Simulation summary

Hf2NiAu3 in P4mm
functional: r2SCAN
free-carrier plasma energy without interband screening: 3.47 eV
minimum Drude plasma frequency over polarization directions: 1.24 eV
lowest volume plasmon energy Ep: 11.76 eV
total solar absorptance of an opaque surface: 52 %
visible light transmittance of a 10 nm film: 22 %
energy width ΔE of the hyperbolic window: 0.29 eV

MoCr2C in Cmcm
functional: r2SCAN
free-carrier plasma energy without interband screening: 3.84 eV
minimum Drude plasma frequency over polarization directions: 2.61 eV
total solar absorptance of an opaque surface: 35 %
visible light transmittance of a 10 nm film: 14 %
energy width ΔE of the hyperbolic window: 0.00 eV
mean ε2 over 800–2500 nm (interband only, no Drude term): 66

La2InGa in Fm-3m
functional: r2SCAN
free-carrier plasma energy without interband screening: 3.44 eV
lowest volume plasmon energy Ep: 11.95 eV
quasi-static Q_LSPR (−ε1/ε2) at 633 nm: 0.08
total solar absorptance of an opaque surface: 38 %
visible light transmittance of a 10 nm film: 19 %
mean ε2 over 800–2500 nm (interband only, no Drude term): 39

BaPtBi in P-6m2
functional: r2SCAN+rVV10
free-carrier plasma energy without interband screening: 3.97 eV
minimum Drude plasma frequency over polarization directions: 2.32 eV
lowest volume plasmon energy Ep: 2.79 eV
width of the transparency window above the plasmon: 0.00 eV
quasi-static Q_LSPR (−ε1/ε2) at 633 nm: 0.26
total solar absorptance of an opaque surface: 54 %

Ba8AgAu2N in Cmmm
functional: r2SCAN
free-carrier plasma energy without interband screening: 1.67 eV
minimum Drude plasma frequency over polarization directions: 1.53 eV
lowest volume plasmon energy Ep: 7.80 eV
quasi-static Q_LSPR (−ε1/ε2) at 633 nm: 0.68
total solar absorptance of an opaque surface: 48 %
visible light transmittance of a 10 nm film: 60 %

CaRuSn in P4/nmm
functional: r2SCAN
free-carrier plasma energy without interband screening: 2.11 eV
minimum Drude plasma frequency over polarization directions: 1.25 eV
lowest volume plasmon energy Ep: 12.74 eV
quasi-static Q_LSPR (−ε1/ε2) at 633 nm: 0.00
total solar absorptance of an opaque surface: 51 %
visible light transmittance of a 10 nm film: 34 %

Ni2PtAu in Pmmm
functional: r2SCAN
free-carrier plasma energy without interband screening: 5.80 eV
minimum Drude plasma frequency over polarization directions: 5.63 eV
quasi-static Q_LSPR (−ε1/ε2) at 633 nm: 0.68
total solar absorptance of an opaque surface: 30 %
visible light transmittance of a 10 nm film: 24 %
energy width ΔE of the hyperbolic window: 0.00 eV

Hf4In2BN in P-3m1
functional: r2SCAN
free-carrier plasma energy without interband screening: 3.66 eV
minimum Drude plasma frequency over polarization directions: 2.30 eV
lowest volume plasmon energy Ep: 14.61 eV
total solar absorptance of an opaque surface: 46 %
visible light transmittance of a 10 nm film: 24 %
energy width ΔE of the hyperbolic window: 0.00 eV